Simulation summary

| Crystal | Space group | System | Functional | Remark | Result |
|---|---|---|---|---|---|
| (NO)(AsF6) | Pa-3 | - | HSE06 | - | calculated direct gap Eg^dir 5.02 eV |
| Hg2 P4 Sr3 | C2/m | biaxially strained by +3% in the (010) plane | LDA | - | calculated VBM–CBM gap 0.00 eV |
| Fr1 Lu1 S2 | P63/mmc | - | r2SCAN+D3(BJ) | - | softest optical mode frequency at q = 0 (negative if unstable) 35.58 cm^-1; orientationally averaged electronic relative permittivity εr,∞ 4.920; long-wavelength refractive index n∞ averaged over polarisation directions 2.218; linear birefringence (e-ray index minus o-ray index) -0.081 |
| Sr4Ni | Cmce | - | r2SCAN+rVV10 | - | dNN(Sr–Ni) 2.91 Å |
| Ge7 Si1 | R3m | - | a fit to the RPA's screening (on r2SCAN's bands) | - | screening parameter μ 1.20 Å⁻¹ |
| Np1 Rb2 S6 Y2 | C2/m | Np-237 Moessbauer spectrometry | r2SCAN+rVV10 | - | δIS (Np, rel. to NpAl2) -5 mm/s |
| TiMoGe | Pnma | at 5 GPa | r²SCAN | - | lattice parameter a 6.733 Å; unit-cell parameter b 3.361 Å; cell length c 8.168 Å; theoretical density 7.777 g/cm³; average nearest-neighbor distance 2.546 Å; smallest first-neighbour distance of titanium 2.618 Å |
| AlTiNbO6 | P42nm | - | r²SCAN | - | ΔHf -3.13 eV atom⁻¹ |
| magnesium (0001)/niobium diselenide (0001) interface | - | - | r2SCAN+rVV10 | - | interface separation energy 1.26 J/m^2; shortest nearest-neighbor distance across the interface 2.57 Å; work function difference (Mg minus NbSe2) -1.91 eV |
| Pd1 Pr1 Si1 | P21/c | - | r²SCAN | - | average Bader volume of Pr 20.4 Å^3; average Bader volume of Pd 22.7 Å^3; average Bader volume of Si 20.1 Å^3 |
| Cs2 F6 K1 Rh1 | Fm-3m | - | PBE0 | - | calculated VBM–CBM gap 5.24 eV |
| As2 Ga5 P3 | C2 | (100) surface plane, 13.1 Å slab | PBEsol | - | conduction band minimum below the vacuum level 4.03 eV |
| N8 O6 P6 Sr3 | P-3 | point defect Mn_Sr, Wyckoff position 2d (1/3, 2/3, 0.12) | r2SCAN with HSE06 band edges | further charges may be stable | unpaired electron count at charge 0 5; unpaired electron count at charge -2 5; unpaired electron count at charge -3 2 |
| B4 Li2 O7 | I41cd | - | BLYP | - | ε∞ 2.46 |
| As1 Be1 Rb1 | C2/m | - | r2SCAN+rVV10 | - | absolute value of the nuclear quadrupole coupling constant of beryllium 1.08 MHz; highest Be NQR frequency 0.545 MHz; EFG Vzz (As) 3.92 ×10²¹ V/m²; As-site field-gradient asymmetry parameter 0.49; absolute value of the nuclear quadrupole coupling constant of arsenic 29.5 MHz; highest As NQR frequency 15.3 MHz |
| Bi1 F11 Mo2 | Ibam | - | r2SCAN+U | - | absolute local spin moment on Mo including SOC 1.14 μ_B |